DFT results

formula; symmetry; method; result
TlMo₂Ta₇; P4/nmm; r²SCAN+rVV10; "volume of the conventional unit cell (20 atoms) 363.8 Å³; volume per atom 18.19 Å³"
BiHfCa₂O₆; R3; rMS-RPBEl; "volume of the conventional unit cell (hexagonal axes, Z = 3) 433.9 Å³; volume per atom 14.46 Å³"
CoPtSi2; Pmc21; SevenNet-l3i5 (machine-learned potential); "volume of the conventional unit cell 107.8 Å³; number of formula units Z 2; volume per atom 13.47 Å³"
Hf₂CoSbTe₂; R3m; r²SCAN+rVV10; "volume of the conventional unit cell (hexagonal axes) 455.9 Å³; number of formula units Z 3"
Hf3Zr3GeSi2; P-62m; r²SCAN; "volume of the conventional unit cell 176.1 Å³; number of atoms in the cell 9"
SrBaLi₂Sb₂; P4̄m2; PBEsol; "volume of the conventional unit cell 208.6 Å³; number of formula units Z 1"
O3-TiNaO₂; -; LDA; volume of the conventional unit cell (hexagonal axes, Z = 3) 119.2 Å³
AgNaC₂; P4/mmm; r²SCAN; "volume of the conventional unit cell 73.46 Å³; number of atoms in the cell 4"